Calculated properties

r2SCAN run on Cu3S2Te2 in C2/m, no. 12 finished: optical reflectivity R at 450 nm = 45 %, optical reflectivity R at 550 nm = 48 %, optical reflectivity R at 633 nm = 48 %, optical reflectivity R at 650 nm = 48 %
r2SCAN run on Ca4N2PbTl in Amm2, no. 38 finished: optical reflectivity R at 450 nm = 39 %, optical reflectivity R at 550 nm = 48 %, optical reflectivity R at 633 nm = 53 %, optical reflectivity R at 650 nm = 54 %
r2SCAN run on Al4Ba2IrPt in Amm2, no. 38 finished: optical reflectivity R at 450 nm = 35 %, optical reflectivity R at 550 nm = 46 %, optical reflectivity R at 633 nm = 51 %, optical reflectivity R at 650 nm = 52 %
r2SCAN run on Cu4HfSc3 in R-3m, no. 166 finished: optical reflectivity R at 450 nm = 31 %, optical reflectivity R at 550 nm = 40 %, optical reflectivity R at 633 nm = 45 %, optical reflectivity R at 650 nm = 46 %
r2SCAN run on AsC4Ti6 in Cmcm, no. 63 finished: optical reflectivity R at 450 nm = 47 %, optical reflectivity R at 550 nm = 47 %, optical reflectivity R at 633 nm = 47 %, optical reflectivity R at 650 nm = 48 %
r2SCAN run on NbTa2W5 in I4/mmm, no. 139 finished: optical reflectivity R at 450 nm = 52 %, optical reflectivity R at 550 nm = 51 %, optical reflectivity R at 633 nm = 59 %, optical reflectivity R at 650 nm = 61 %
r2SCAN run on PRuSrZn in P4/nmm, no. 129 finished: optical reflectivity R at 450 nm = 40 %, optical reflectivity R at 550 nm = 51 %, optical reflectivity R at 633 nm = 51 %, optical reflectivity R at 650 nm = 52 %
r2SCAN+rVV10 run on La4NSb2 in I4/mmm, no. 139 finished: optical reflectivity R at 450 nm = 31 %, optical reflectivity R at 550 nm = 32 %, optical reflectivity R at 633 nm = 31 %, optical reflectivity R at 650 nm = 29 %
r2SCAN run on C2PSZr4 in P-6m2, no. 187 finished: optical reflectivity R at 450 nm = 43 %, optical reflectivity R at 550 nm = 37 %, optical reflectivity R at 633 nm = 45 %, optical reflectivity R at 650 nm = 47 %
r2SCAN run on SnTi in Pnma, no. 62 finished: optical reflectivity R at 450 nm = 40 %, optical reflectivity R at 550 nm = 41 %, optical reflectivity R at 633 nm = 46 %, optical reflectivity R at 650 nm = 48 %
r2SCAN run on CuNiPdSn in I-4m2, no. 119 finished: optical reflectivity R at 450 nm = 53 %, optical reflectivity R at 550 nm = 54 %, optical reflectivity R at 633 nm = 56 %, optical reflectivity R at 650 nm = 56 %
r2SCAN run on FeCo7 in Immm finished: optical reflectivity R at 450 nm = 54 %, optical reflectivity R at 550 nm = 48 %, optical reflectivity R at 633 nm = 45 %, optical reflectivity R at 650 nm = 47 %
r2SCAN run on GeRu4V3 in Pmmm, no. 47 finished: optical reflectivity R at 450 nm = 61 %, optical reflectivity R at 550 nm = 59 %, optical reflectivity R at 633 nm = 59 %, optical reflectivity R at 650 nm = 59 %
r2SCAN run on Y6Cu5Zn in Cmmm finished: optical reflectivity R at 450 nm = 36 %, optical reflectivity R at 550 nm = 38 %, optical reflectivity R at 633 nm = 45 %, optical reflectivity R at 650 nm = 49 %
r2SCAN run on Au2ScSr in P4/mmm, no. 123 finished: optical reflectivity R at 450 nm = 43 %, optical reflectivity R at 550 nm = 38 %, optical reflectivity R at 633 nm = 46 %, optical reflectivity R at 650 nm = 49 %
r2SCAN run on Au2SiSrZn in I-4m2, no. 119 finished: optical reflectivity R at 450 nm = 70 %, optical reflectivity R at 550 nm = 62 %, optical reflectivity R at 633 nm = 57 %, optical reflectivity R at 650 nm = 57 %
r2SCAN run on Ni5IrZn6 in Cmmm finished: optical reflectivity R at 450 nm = 49 %, optical reflectivity R at 550 nm = 58 %, optical reflectivity R at 633 nm = 60 %, optical reflectivity R at 650 nm = 60 %
r2SCAN run on Cu2RhY4Zn in R-3m, no. 166 finished: optical reflectivity R at 450 nm = 38 %, optical reflectivity R at 550 nm = 40 %, optical reflectivity R at 633 nm = 43 %, optical reflectivity R at 650 nm = 45 %
r2SCAN run on Pd5Cu2Sn in I4/mmm finished: optical reflectivity R at 450 nm = 51 %, optical reflectivity R at 550 nm = 59 %, optical reflectivity R at 633 nm = 62 %, optical reflectivity R at 650 nm = 63 %
r2SCAN run on Al2Au2CaMg in P-3m1, no. 164 finished: optical reflectivity R at 450 nm = 49 %, optical reflectivity R at 550 nm = 57 %, optical reflectivity R at 633 nm = 64 %, optical reflectivity R at 650 nm = 66 %
r2SCAN run on As2Np in P4/nmm, no. 129 finished: optical reflectivity R at 450 nm = 43 %, optical reflectivity R at 550 nm = 51 %, optical reflectivity R at 633 nm = 49 %, optical reflectivity R at 650 nm = 49 %
r2SCAN run on PtSc2Zn16 in R3m, no. 160 finished: optical reflectivity R at 450 nm = 56 %, optical reflectivity R at 550 nm = 54 %, optical reflectivity R at 633 nm = 54 %, optical reflectivity R at 650 nm = 55 %
r2SCAN run on InMgY in P63/mmc, no. 194 finished: optical reflectivity R at 450 nm = 62 %, optical reflectivity R at 550 nm = 58 %, optical reflectivity R at 633 nm = 58 %, optical reflectivity R at 650 nm = 57 %
r2SCAN run on In2Mg15Sr2 in R-3m, no. 166 finished: optical reflectivity R at 450 nm = 81 %, optical reflectivity R at 550 nm = 81 %, optical reflectivity R at 633 nm = 80 %, optical reflectivity R at 650 nm = 80 %